{"formula": "ZnIn₂CrO₆", "sg": "P1", "xc": "r2SCAN+U shifted to the HSE06 gap", "refractive index at 589 nm (at 23° from c)": 2.22, "refractive index at 589 nm (at 60° from b)": 2.32, "refractive index at 589 nm (at 31° from a)": 2.59}